Computed values

Zn4SSe2Te (Pmm2) | r2SCAN+rVV10 (remark: doubtful: it includes the strain energy of another functional's geometry) | formation energy -0.77 eV per atom
Au3Mg3Sr (No. 176) | r²SCAN | resistivity times mean free path along worst axis 39.4 ×10⁻¹⁶ Ω m²
Mg13Rh (C2/m) | r²SCAN | resistivity times mean free path along worst axis 20.7 ×10⁻¹⁶ Ω m²
trirutile-type Li2GeF6 | r²SCAN | bulk over shear modulus 1.68 | longitudinal sound speed 5.38 km/s | transverse sound speed 3.10 km/s | mean sound speed 3.44 km/s | Debye temperature 473 K | minimum lattice thermal conductivity 1.4 W/(m K)
TiMnF6 (No. 2) | MACE-MPA-0 (machine-learned potential) | shear modulus (Hill average) 17.98 GPa | Young's modulus (Hill average) 45.30 GPa | Poisson's ratio (Hill average) 0.260 | longitudinal speed of sound in a polycrystal 4.473 km/s | transverse speed of sound in a polycrystal 2.547 km/s | elastic Debye temperature 332.9 K
ordered Mg0.5Zn0.5S (No. 115), Mg vacancy (VMg) | r2SCAN with HSE06 band edges (remark: further charges may be stable) | emission width at 300 K (electron capture at charge -1) 0.42 eV
Sc5Si2As (No. 140) | r²SCAN | electrons per atom (filled shells, Sc 3d) 1.9 | band centre from the Fermi level (filled shells, Sc 3d) -1.63 eV | electrons per atom (filled shells, Si 3p) 3.3 | band centre from the Fermi level (filled shells, Si 3p) -2.73 eV | electrons per atom (filled shells, As 4s) 1.6 | band centre from the Fermi level (filled shells, As 4s) -11.51 eV
Ba2InAsTe5 (Cmc21) | r2SCAN+rVV10 | electrons per atom (filled shells, Ba 5p) 6.0 | band centre from the valence band top (filled shells, Ba 5p) -12.98 eV | electrons per atom (filled shells, In 5s) 1.1 | band centre from the valence band top (filled shells, In 5s) -5.85 eV | electrons per atom (filled shells, In 5p) 1.8 | band centre from the valence band top (filled shells, In 5p) -4.41 eV
Pd5TiMg4 (No. 123) | r²SCAN | plasma frequency 4.85 eV | rms Fermi velocity 5.90 ×10⁵ m/s | resistivity times mean free path 13.9 ×10⁻¹⁶ Ω m² | lowest plasma frequency 4.30 eV | highest plasma frequency 5.80 eV | resistivity times mean free path along best axis 11.6 ×10⁻¹⁶ Ω m²
Zn4MgSSe4 (No. 119), +2% [001] uniaxial strain | HSE | volume 23.2 Å³ per atom
MnPdLaGe2 (No. 119) | r2SCAN+rVV10 | volume 19.3 Å³ per atom
Cu3CrF8 (C2) | r2SCAN+U | mean Bader basin volume (Cu) 10.9 Å³ | mean Bader basin volume (Cr) 7.4 Å³ | mean Bader basin volume (F) 14.3 Å³
ScYO3 (No. 148), for T = 300 K | r²SCAN | median free path (heat carriers) 83 nm | median speed (heat carriers) 3.8 km/s | median lifetime (heat carriers) 16 ps
IrSrGe (No. 194) | r²SCAN | plasma frequency 4.79 eV | rms Fermi velocity 5.55 ×10⁵ m/s | resistivity times mean free path 12.9 ×10⁻¹⁶ Ω m² | lowest plasma frequency 2.49 eV | highest plasma frequency 5.59 eV | resistivity times mean free path along best axis 9.83 ×10⁻¹⁶ Ω m²
Im-3m Mo(110) on Fm-3m NdS(100), fit 2 | r2SCAN+rVV10 | work of separation 2.02 J/m² | shortest distance across 2.54 Å | contact potential 2.43 eV
H5O9AgS2 (No. 14) | r2SCAN+rVV10 | electron mass (at 9° from [101]) 0.54 m_e | electron mass (along b) 0.56 m_e | electron mass (at 19° from [10−1]) 0.59 m_e